{"compound": "B2BiFeO6", "space_group": "R-3, no. 148", "method": "r²SCAN+U", "B/G ratio": 2.36, "longitudinal sound velocity [km/s]": 6.53, "shear sound velocity [km/s]": 3.40, "average sound velocity [km/s]": 3.80, "T_D [K]": 512, "minimum lattice thermal conductivity [W/m·K]": 1.5}
{"compound": "Co2Ga2Sn", "space_group": "P-3m1", "method": "r²SCAN", "remark": "metallic, and in good metals electrons carry most of the heat", "B/G ratio": 1.96, "longitudinal sound velocity [km/s]": 5.01, "shear sound velocity [km/s]": 2.76, "average sound velocity [km/s]": 3.08, "T_D [K]": 372, "minimum lattice thermal conductivity [W/m·K]": 0.97}
{"compound": "Bi2NiO6", "space_group": "P42/mnm, no. 136", "method": "r²SCAN+U", "B/G ratio": 2.30, "longitudinal sound velocity [km/s]": 5.39, "shear sound velocity [km/s]": 2.83, "average sound velocity [km/s]": 3.16, "T_D [K]": 404, "minimum lattice thermal conductivity [W/m·K]": 1.1}
{"compound": "S10Ti5V", "space_group": "P-1, no. 2", "method": "r²SCAN", "B/G ratio": 1.27, "longitudinal sound velocity [km/s]": 5.86, "shear sound velocity [km/s]": 3.64, "average sound velocity [km/s]": 4.01, "T_D [K]": 451, "minimum lattice thermal conductivity [W/m·K]": 1.0}
{"compound": "Ag6MgSb", "space_group": "P4/mmm, no. 123", "method": "r²SCAN", "remark": "metallic, and in good metals electrons carry most of the heat", "B/G ratio": 4.30, "longitudinal sound velocity [km/s]": 3.57, "shear sound velocity [km/s]": 1.51, "average sound velocity [km/s]": 1.70, "T_D [K]": 192, "minimum lattice thermal conductivity [W/m·K]": 0.53}
{"compound": "V6Cr2Al", "space_group": "C2/m", "method": "r²SCAN", "remark": "metallic, and in good metals electrons carry most of the heat", "B/G ratio": 2.01, "longitudinal sound velocity [km/s]": 5.92, "shear sound velocity [km/s]": 3.24, "average sound velocity [km/s]": 3.61, "T_D [K]": 453, "minimum lattice thermal conductivity [W/m·K]": 1.2}
{"compound": "OSc2Zr", "space_group": "Cmmm, no. 65", "method": "r²SCAN", "remark": "metallic, and in good metals electrons carry most of the heat", "B/G ratio": 1.71, "longitudinal sound velocity [km/s]": 6.23, "shear sound velocity [km/s]": 3.57, "average sound velocity [km/s]": 3.96, "T_D [K]": 454, "minimum lattice thermal conductivity [W/m·K]": 1.1}
{"compound": "Cu9Mn3P7Sm2", "space_group": "P-6, no. 174", "method": "r²SCAN", "remark": "metallic, and in good metals electrons carry most of the heat", "B/G ratio": 1.98, "longitudinal sound velocity [km/s]": 5.33, "shear sound velocity [km/s]": 2.93, "average sound velocity [km/s]": 3.27, "T_D [K]": 400, "minimum lattice thermal conductivity [W/m·K]": 1.1}
{"compound": "Hf4Au2CN", "space_group": "P-3m1", "method": "r²SCAN", "remark": "metallic, and in good metals electrons carry most of the heat", "B/G ratio": 2.43, "longitudinal sound velocity [km/s]": 4.35, "shear sound velocity [km/s]": 2.24, "average sound velocity [km/s]": 2.51, "T_D [K]": 296, "minimum lattice thermal conductivity [W/m·K]": 0.77}
{"compound": "Y5Mg", "space_group": "Cm", "method": "r²SCAN", "remark": "metallic, and in good metals electrons carry most of the heat", "B/G ratio": 2.05, "longitudinal sound velocity [km/s]": 4.01, "shear sound velocity [km/s]": 2.18, "average sound velocity [km/s]": 2.43, "T_D [K]": 229, "minimum lattice thermal conductivity [W/m·K]": 0.47}
{"compound": "Al16Co7Sc6", "space_group": "Fm-3m, no. 225", "method": "r²SCAN", "remark": "metallic, and in good metals electrons carry most of the heat", "B/G ratio": 1.46, "longitudinal sound velocity [km/s]": 7.64, "shear sound velocity [km/s]": 4.57, "average sound velocity [km/s]": 5.06, "T_D [K]": 613, "minimum lattice thermal conductivity [W/m·K]": 1.5}
{"compound": "AuHf2Mo", "space_group": "P4/mmm, no. 123", "method": "r²SCAN", "remark": "metallic, and in good metals electrons carry most of the heat", "B/G ratio": 3.02, "longitudinal sound velocity [km/s]": 4.00, "shear sound velocity [km/s]": 1.92, "average sound velocity [km/s]": 2.16, "T_D [K]": 242, "minimum lattice thermal conductivity [W/m·K]": 0.62}
{"compound": "C7H5AgN2", "space_group": "P21/c, no. 14", "method": "r²SCAN+rVV10", "B/G ratio": 2.54, "longitudinal sound velocity [km/s]": 3.65, "shear sound velocity [km/s]": 1.85, "average sound velocity [km/s]": 2.08, "T_D [K]": 288, "minimum lattice thermal conductivity [W/m·K]": 0.89}
{"compound": "C16H16O2S", "space_group": "P-1", "method": "r²SCAN+rVV10", "B/G ratio": 1.98, "longitudinal sound velocity [km/s]": 4.02, "shear sound velocity [km/s]": 2.21, "average sound velocity [km/s]": 2.46, "T_D [K]": 350, "minimum lattice thermal conductivity [W/m·K]": 1.1}
{"compound": "AgBaF6Sc", "space_group": "P-31c, no. 163", "method": "r²SCAN", "B/G ratio": 4.00, "longitudinal sound velocity [km/s]": 4.02, "shear sound velocity [km/s]": 1.74, "average sound velocity [km/s]": 1.97, "T_D [K]": 223, "minimum lattice thermal conductivity [W/m·K]": 0.61}
{"compound": "Cs4PbCl6", "space_group": "R-3c", "method": "r²SCAN+rVV10", "B/G ratio": 1.87, "longitudinal sound velocity [km/s]": 2.69, "shear sound velocity [km/s]": 1.50, "average sound velocity [km/s]": 1.67, "T_D [K]": 150, "minimum lattice thermal conductivity [W/m·K]": 0.29}
{"compound": "BiSc4Se3", "space_group": "Pmmm, no. 47", "method": "r²SCAN", "remark": "metallic, and in good metals electrons carry most of the heat", "B/G ratio": 1.84, "longitudinal sound velocity [km/s]": 4.83, "shear sound velocity [km/s]": 2.71, "average sound velocity [km/s]": 3.02, "T_D [K]": 320, "minimum lattice thermal conductivity [W/m·K]": 0.72}
{"compound": "Ba3Pd2Sb4", "space_group": "C2/m, no. 12", "method": "r²SCAN+rVV10", "remark": "metallic, and in good metals electrons carry most of the heat", "B/G ratio": 2.21, "longitudinal sound velocity [km/s]": 3.41, "shear sound velocity [km/s]": 1.81, "average sound velocity [km/s]": 2.02, "T_D [K]": 194, "minimum lattice thermal conductivity [W/m·K]": 0.40}
{"compound": "Zr4RhZn3", "space_group": "P4/mmm", "method": "r²SCAN", "remark": "metallic, and in good metals electrons carry most of the heat", "B/G ratio": 3.28, "longitudinal sound velocity [km/s]": 4.84, "shear sound velocity [km/s]": 2.26, "average sound velocity [km/s]": 2.54, "T_D [K]": 288, "minimum lattice thermal conductivity [W/m·K]": 0.75}
{"compound": "Al2NiO4", "space_group": "Cm, no. 8", "method": "r²SCAN+U", "B/G ratio": 2.02, "longitudinal sound velocity [km/s]": 9.05, "shear sound velocity [km/s]": 4.94, "average sound velocity [km/s]": 5.51, "T_D [K]": 780, "minimum lattice thermal conductivity [W/m·K]": 2.4}
{"compound": "AuSnTm", "space_group": "F-43m, no. 216", "method": "r²SCAN", "B/G ratio": 1.90, "longitudinal sound velocity [km/s]": 3.81, "shear sound velocity [km/s]": 2.12, "average sound velocity [km/s]": 2.36, "T_D [K]": 243, "minimum lattice thermal conductivity [W/m·K]": 0.54}
{"compound": "Rh2Zr", "space_group": "Pnma, no. 62", "method": "r²SCAN", "remark": "metallic, and in good metals electrons carry most of the heat", "B/G ratio": 3.52, "longitudinal sound velocity [km/s]": 5.23, "shear sound velocity [km/s]": 2.37, "average sound velocity [km/s]": 2.68, "T_D [K]": 316, "minimum lattice thermal conductivity [W/m·K]": 0.87}
{"compound": "Mg2Ga2Te5", "space_group": "P-3m1", "method": "r²SCAN+rVV10", "B/G ratio": 1.78, "longitudinal sound velocity [km/s]": 3.32, "shear sound velocity [km/s]": 1.88, "average sound velocity [km/s]": 2.09, "T_D [K]": 201, "minimum lattice thermal conductivity [W/m·K]": 0.41}
{"compound": "Y2MgRu3", "space_group": "P63/mmc", "method": "r²SCAN", "remark": "metallic, and in good metals electrons carry most of the heat", "B/G ratio": 5.07, "longitudinal sound velocity [km/s]": 4.55, "shear sound velocity [km/s]": 1.80, "average sound velocity [km/s]": 2.04, "T_D [K]": 229, "minimum lattice thermal conductivity [W/m·K]": 0.64}
{"compound": "AlCuSe2", "space_group": "P42/m, no. 84", "method": "r²SCAN+rVV10", "B/G ratio": 2.14, "longitudinal sound velocity [km/s]": 2.64, "shear sound velocity [km/s]": 1.41, "average sound velocity [km/s]": 1.58, "T_D [K]": 161, "minimum lattice thermal conductivity [W/m·K]": 0.36}
{"compound": "AuGa4La2Ni3", "space_group": "P-4m2, no. 115", "method": "r²SCAN", "remark": "metallic, and in good metals electrons carry most of the heat", "B/G ratio": 5.00, "longitudinal sound velocity [km/s]": 3.97, "shear sound velocity [km/s]": 1.58, "average sound velocity [km/s]": 1.79, "T_D [K]": 202, "minimum lattice thermal conductivity [W/m·K]": 0.57}
{"compound": "Ca4N2Se", "space_group": "Cmcm, no. 63", "method": "r²SCAN", "B/G ratio": 1.72, "longitudinal sound velocity [km/s]": 6.11, "shear sound velocity [km/s]": 3.50, "average sound velocity [km/s]": 3.89, "T_D [K]": 429, "minimum lattice thermal conductivity [W/m·K]": 1.0}
{"compound": "C22H24CuN6O10", "space_group": "P-1, no. 2", "method": "r²SCAN+rVV10", "B/G ratio": 3.29, "longitudinal sound velocity [km/s]": 3.97, "shear sound velocity [km/s]": 1.85, "average sound velocity [km/s]": 2.08, "T_D [K]": 293, "minimum lattice thermal conductivity [W/m·K]": 0.96}
{"compound": "C10H8MnN6O4S2", "space_group": "P-1, no. 2", "method": "r²SCAN+rVV10", "B/G ratio": 2.67, "longitudinal sound velocity [km/s]": 3.74, "shear sound velocity [km/s]": 1.87, "average sound velocity [km/s]": 2.09, "T_D [K]": 279, "minimum lattice thermal conductivity [W/m·K]": 0.83}
{"compound": "Ag4Ca5Ga", "space_group": "P4/mmm, no. 123", "method": "r²SCAN", "remark": "metallic, and in good metals electrons carry most of the heat", "B/G ratio": 2.08, "longitudinal sound velocity [km/s]": 3.78, "shear sound velocity [km/s]": 2.05, "average sound velocity [km/s]": 2.29, "T_D [K]": 233, "minimum lattice thermal conductivity [W/m·K]": 0.51}
{"compound": "Ge2NbSb2Ti", "space_group": "P4mm, no. 99", "method": "r²SCAN", "remark": "metallic, and in good metals electrons carry most of the heat", "B/G ratio": 1.33, "longitudinal sound velocity [km/s]": 5.55, "shear sound velocity [km/s]": 3.40, "average sound velocity [km/s]": 3.76, "T_D [K]": 419, "minimum lattice thermal conductivity [W/m·K]": 0.97}
{"compound": "AgAu3Ba2", "space_group": "Fmmm, no. 69", "method": "r²SCAN", "remark": "metallic, and in good metals electrons carry most of the heat", "B/G ratio": 2.60, "longitudinal sound velocity [km/s]": 2.77, "shear sound velocity [km/s]": 1.40, "average sound velocity [km/s]": 1.56, "T_D [K]": 152, "minimum lattice thermal conductivity [W/m·K]": 0.33}